First-principles data

At the r2SCAN with HSE06 band edges level, Cu on Ge's site in wurtzite-stannite Cu2HgGeS4 (space group Pmn21) (in the growth that favours it most) shows a formation energy (charge -3, Fermi level at VBM) of 4.84 eV.

At the r²SCAN level, monoclinic LaAs5 (space group P2_1/m, monoclinic) shows a bulk modulus B_0 of 52 GPa.

At the r²SCAN level, tetragonal Sn2ZnCdCu4S8 (space group P-42m, tetragonal) shows a magnetic moment per atom of 0.00 μB/atom.

At the r2SCAN with HSE06 band edges level, Mg-site Sm in monoclinic MgTeO4 (space group P2/c, monoclinic) (in equilibrium with the competing phases the host would decompose into) (remark: further charges may be stable) shows a formation energy (charge +1, Fermi level at VBM) of -0.86 eV.

At the r2SCAN+rVV10 level, HIO3 (space group P212121) shows an electric field gradient V_zz at H of 2.96 ×10²¹ V/m², an EFG asymmetry parameter η at the H site of 0.16, a magnitude of the H quadrupole coupling constant of 0.204 MHz, a highest ν_NQR(H) of 0.161 MHz, an electric field gradient V_zz at I of -60.5 ×10²¹ V/m² and an EFG asymmetry parameter η at the I site of 0.38.

At the r2SCAN+rVV10 level, triclinic InCd2CsBr8 (space group P-1, triclinic) shows an electric field gradient V_zz at Cs of -6.03 ×10²¹ V/m², an EFG asymmetry parameter η at the Cs site of 0.29, a magnitude of the Cs quadrupole coupling constant of 0.500 MHz, a highest ν_NQR(Cs) of 0.106 MHz, an electric field gradient V_zz at Cd of 3.36 ×10²¹ V/m² and an EFG asymmetry parameter η at the Cd site of 0.70.

At the PET-MAD-S 1.6 (machine-learned potential) level, monoclinic PbSnSr2Si (space group Pm, monoclinic) (using the Sr2SnSiGe cell parameters) shows a minimum optical phonon frequency ω_min at the Γ point (imaginary modes negative) of 12.03 1/cm.

At the r²SCAN level, orthorhombic Zn3RhBa (space group Imma, orthorhombic) shows an imaginary part of the interband dielectric function at 3 eV of 8.8 and an imaginary part of the interband dielectric function at 5 eV of 5.5.

According to HSE06, an oxygen divacancy in zinc monoxide (ZnO) (remark: v_O–v_O(+4) may not be converged; shallow levels aren't counted) has a most positive stable net charge of 4 e.

At the r²SCAN level, monoclinic AlCu4 (space group P2_1/m, monoclinic) shows a formation energy from the elements of -0.16 eV atom⁻¹.

According to r2SCAN+rVV10, a film of ScSe(100) on hexagonal CdSe(10-10) has a d_min (film–substrate) of 2.81 Å and a dipole potential step across the interface of -0.87 eV.

According to r2SCAN+rVV10, rhombohedral BeMgTeS (space group R3m, rhombohedral) has a bulk modulus B_0 of 59 GPa.

At the PBEsol+DMFT level, Fe-site Cu (next to 8 Fe) in D03 GaFe3 (1 out of 24) shows a largest local d moment surviving at long times in the paramagnet of 2.278 Bohr magnetons and a max. instantaneous d moment of 2.577 Bohr magnetons.

According to r²SCAN, orthorhombic Mo2NbTaP4 (space group Amm2, orthorhombic) has a lattice parameter a of 3.276 Å, a b of 6.490 Å, a lattice parameter c of 11.39 Å, a crystallographic density D_x of 8.084 g cm⁻³ and an avg. NN distance r_NN of 2.475 Å.

At the r²SCAN level, tetragonal ZnBi2O4 (space group P4_2/mbc, tetragonal) shows a magnitude of the Zn quadrupole coupling constant of 4.58 MHz and a highest ν_NQR(Zn) of 1.27 MHz.

According to r2SCAN with HSE06 band edges, Ca-site La in fluoroperovskite caesium calcium fluoride (remark: further charges may be stable) has an unpaired-electron count n_unp at a net charge of +1 of 0.00 and an unpaired-electron count n_unp at a net charge of 0 of 1.

At the r2SCAN+rVV10 shifted to the HSE06 gap level, monoclinic TmHo2Cs3Se6 (space group C2/m, monoclinic) shows a refractive index n for 589 nm light polarised normal to (001) of 2.36, an index of refraction along b at a wavelength of 589 nm of 2.45 and a refractive index along the a axis at 589 nm of 2.45.

At the r2SCAN+U level, rhombohedral Ga2MnMgO6 (space group R3, rhombohedral) shows a spontaneous polarisation of 96.5 μC/cm², an upper limit of the energy barrier to polarisation reversal of 160 meV per atom, an upper limit on the depth of the polar energy well of 41.7 meV per atom, an upper limit on the intrinsic ferroelectric switching field E_sw of 81.1 MV/cm and an energy of the nonpolar reference structure relative to the polar phase of 41.7 meV per atom.

According to r2SCAN+rVV10, monoclinic ScY2LaAs4 (space group P2/m, monoclinic) has an orbital-resolved DOS at E_F for La 5d (eV⁻¹ per La atom) of 0.085, an orbital-resolved DOS at E_F for La 4f (eV⁻¹ per La atom) of 0.025, an orbital-resolved DOS at E_F for Y 4d (eV⁻¹ per Y atom) of 0.076, an orbital-resolved DOS at E_F for Sc 3d (eV⁻¹ per Sc atom) of 0.082, an orbital-resolved DOS at E_F for As 4s (eV⁻¹ per As atom) of 0.00 and an orbital-resolved DOS at E_F for As 4p (eV⁻¹ per As atom) of 0.074.

According to PBEsol+DMFT, Mo substituting for Si in diamond cubic Si (space group Fd-3m) (1 in 54) has a largest local d moment surviving at long times in the paramagnet of 1.966 Bohr magnetons and a max. instantaneous d moment of 2.470 Bohr magnetons.

According to r²SCAN, tetragonal GaRu2Ge (space group P4/mmm, tetragonal) has a real permittivity ε′ at 633 nm of 7.1 and an imaginary permittivity ε″ at 633 nm of 8.0.

At the r2SCAN+rVV10 level, orthorhombic NiK2Se2 (space group Immm, orthorhombic) shows a hull distance of 0.0 meV per atom, an E_coh of 3.40 eV atom⁻¹ and a crystallographic density D_x of 3.91 g cm⁻³.

According to r²SCAN, triclinic Cu2PO4 (space group P-1, triclinic) has a worst-axis ρ_0λ of 312 ×10⁻¹⁶ Ω m² and a transport spin polarization of 18 %.

At the HSE06 level, orthorhombic gadolinium oxynitrate (GdO(NO3)) (space group Aem2, orthorhombic) shows a formation energy from the elements of -1.67 eV atom⁻¹.